Computed values

HSE06+SOC gives electrons in Li4P4O8N4H4·4H2O (space group P-1) a highest power factor over relaxation time (300 K) of 3.2 ×10¹⁰ W/(m K² s), a highest power factor over relaxation time (600 K) of 8.8 ×10¹⁰ W/(m K² s) and a highest power factor over relaxation time (900 K) of 15 ×10¹⁰ W/(m K² s).
DFT (r2SCAN) gives Y12MgNi6 (space group Im-3) a states at the Fermi level of 1.20 per eV per atom.
DFT (r2SCAN) predicts that orthorhombic W-Ni-Ir compound W2NiIr (space group Pmm2, no. 25) has a bulk modulus of 321 GPa.
r2SCAN+rVV10 predicts that orthorhombic Y7SbP5 (space group Cmcm, no. 63) has a band centre from the Fermi level (filled shells, P 3p) of -3.00 eV.
r2SCAN+rVV10 gives monoclinic CsPuP2S7 (space group P21/c, no. 14) a formation energy of -1.03 eV/atom.
DFT (r2SCAN) gives cubic Sr-Cu-Bi compound SrCu4Bi (space group F-43m, no. 216) a bulk modulus of 79 GPa.
HSE06+SOC gives the GaSb/In0.0625Al0.9375As0.75Sb0.25 heterojunction, strained to InAs0.625P0.375 (001) an electron barrier from the first layer into the second of -0.089 eV, a hole barrier from the first layer into the second of 0.794 eV, a theoretical first layer's gap of 0.670 eV and a theoretical second layer's gap of 1.374 eV.
r2SCAN+D3(BJ) predicts that rhombohedral gallium selenide (Ga3Se4) (space group R-3m, no. 166) has a formation energy of -0.54 eV/atom.
DFT (r2SCAN) predicts that melt-quenched amorphous Ta–Hf–O (24.6 at.% Ta, 4.7 at.% Hf and 70.8 at.% O) (remark: a learned potential made the glass) has a static dielectric constant of 19.549.
r2SCAN+rVV10 shifted to the HSE06 gap predicts that Rb3PrAc2S6 (space group C2/m) (remark: 4f levels left out) has an onset of direct absorption at 1 per μm of 3.68 eV, a theoretical onset above band gap of 0.18 eV, an onset of direct absorption at 10 per μm of 3.84 eV, a direct absorption at 589 nm of 0.00 per μm and an efficiency of an ideal solar cell 0.5 μm thick by direct absorption of 0.7 %.
optB88-vdW predicts that an Ag substitutional on Pb in cubic Sr-Y-Pb compound SrYPb6 (space group Fm-3m, no. 225) (1/24 substitution) (remark: doubtful: it includes the strain energy of another functional's geometry) has a substitution energy of 0.30 eV.
r2SCAN with HSE06 band edges gives a Ni substitutional on Ga in tetragonal silver cadmium gallium sulfide (AgCd2GaS4) (space group I-42m, no. 121) (Δμ at the growth limit of lowest defect ΔH_f) (remark: further charges may be stable) a formation energy with Fermi level at valence band top (charge +3) of 1.29 eV, a formation energy with Fermi level at valence band top (charge +2) of 1.64 eV, a formation energy with Fermi level at valence band top (charge +1) of 1.12 eV, a formation energy with Fermi level at valence band top (charge 0) of 0.93 eV, a formation energy with Fermi level at valence band top (charge -1) of 2.06 eV and a formation energy with Fermi level at valence band top (charge -2) of 4.86 eV.